Simulation summary

crystal & symmetry & theory & unit cell volume (4 atoms) [Å³] \\
\hline
tetragonal RuZn2Zr & #123 & r2SCAN+SOC & 62.81 \\